Computed values

Formula & Symmetry & System & Method & Result \\
\hline
hexagonal BiTeF & No. 186 & ε$_{biax}$ = -1% in the (0001) plane & r²SCAN & ΔE vs. the undeformed cell 1.496 meV per atom; average in-plane stress (tensile positive) -0.869 GPa \\
rhombohedral ordered Cd$_{0.25}$Hg$_{0.25}$Zn$_{0.5}$S & No. 160 & [11$\bar{2}$0] axis strained by -4.5%, remaining dimensions unchanged & r²SCAN & ΔE vs. the undeformed cell 14.33 meV per atom; σ (uniaxial, tension positive) -4.606 GPa \\
rhombohedral ordered Mg$_{0.2}$Zn$_{0.8}$Se$_{0.4}$Te$_{0.6}$ & No. 160 & +2% [1$\bar{1}$00] uniaxial strain & SevenNet-l3i5 (machine-learned potential) & ΔE vs. the undeformed cell 1.794 meV per atom; σ (uniaxial, tension positive) 1.035 GPa \\
rhombohedral CuAgF$_6$ & No. 148 & ε$_{biax}$ = +2.4% in the (11$\bar{2}$0) plane & SevenNet-0 (machine-learned potential) & ΔE vs. the undeformed cell 2.695 meV per atom; average in-plane stress (tensile positive) 1.257 GPa \\
rhombohedral SnY$_2$CaO$_6$ & No. 146 & under biaxial strain of +4.5% in the (10$\bar{1}$0) plane, other dimensions fixed & r2SCAN+rVV10 & ΔE vs. the undeformed cell 48.61 meV per atom; average in-plane stress (tensile positive) 11.48 GPa \\
monoclinic Cu$_6$Sc$_2$Ge & No. 12 & [100] axis strained by +3%, remaining dimensions unchanged & MACE-MPA-0 (machine-learned potential) & ΔE vs. the undeformed cell 6.818 meV per atom; σ (uniaxial, tension positive) 4.760 GPa \\
trigonal Pb$_2$Cu$_2$ScCa & No. 164 & under biaxial strain of +1.5% in the (0001) plane, other dimensions fixed & SevenNet-0 (machine-learned potential) & ΔE vs. the undeformed cell 5.223 meV per atom; average in-plane stress (tensile positive) 2.369 GPa \\
tetragonal Pb$_4$CGe$_3$ & No. 115 & ε$_{biax}$ = -3% in the (001) plane & MACE-MPA-0 (machine-learned potential) & ΔE vs. the undeformed cell 7.781 meV per atom; average in-plane stress (tensile positive) -1.361 GPa \\